## Hg(AsF6)Br in P1
r2SCAN+rVV10 results
energy above the convex hull: 0.0 meV per atom
cohesive energy of the solid: 3.11 eV per atom
theoretical density: 5.43 g/cc
DFT+SOC formation energy: -1.931 eV per atom

## RuCuBi₂O₆ in No. 146, 6 GPa
r²SCAN results
remark: not the ground state; doubtful
softest optical mode frequency at q = 0 (negative if unstable): 96.27 cm^-1

## BaTa2O6 in C2/m
r²SCAN results
mean net atomic charge of Ba from Bader analysis: 1.68 e
mean net atomic charge of Ta from Bader analysis: 2.96 e
mean net atomic charge of O from Bader analysis: -1.27 e

## orthorhombic Ag₂SeO₄(001)/wurtz-stannite Cu₂MgSiS₄(110)
r2SCAN+rVV10 results
ideal work of separation: 0.91 J m⁻²
shortest interatomic distance across the interface: 1.98 angstrom
interface dipole (ID): 0.27 eV

## monoclinic sodium nickelate, temperature: 300
Boltzmann equation in the hybrid HSE06 results
HSE06-BTE average phonon linewidth normalized by frequency at room temperature: 1.72 %
relative coherence contribution to the lattice thermal conductivity at room temperature (BTE, HSE06): 1.20 %

## NaYGe₂Br₈ in No. 2
r2SCAN+rVV10 results
effective electron mass m*_e (∥ [1−10]): 0.22 m₀
electron effective mass m_e* at 13° to [110]: 3.2 m₀
conduction-band effective mass at 12° from the c axis: 9.1 m₀

## zinc orthostannate in No. 91
r²SCAN results
atomic volume: 12 Å^3/atom

## C₁₈H₁₄O in No. 2
r2SCAN+rVV10 results
energy above the convex hull: 183 meV per atom
cohesive energy of the solid: 5.31 eV per atom
theoretical density: 1.33 g/cc

## LaAu₃Si₂ in No. 12
r2SCAN+rVV10 results
atomic volume: 19 Å^3/atom

## Cs2Li2GeO4 in P-1
r²SCAN results
modulus of elasticity in shear: 20.2 GPa
modulus of elasticity: 51.7 GPa
Poisson's ratio σ: 0.28
theoretical density: 4.59 g/cc
bulk modulus of elasticity: 36.2 GPa
elastic anisotropy index Aᵁ: 1.5

## AgCrTeO₆ in No. 9
r²SCAN results
F_vib(50 K): 70 meV per atom
F_vib(100 K): 69 meV per atom
F_vib(200 K): 60 meV per atom
F_vib(298 K): 44 meV per atom
F_vib(600 K): -39 meV per atom
F_vib(1000 K): -203 meV per atom

## Ti2V4Ga3N3 in C2/c
r²SCAN results
bulk modulus B_0: 152 GPa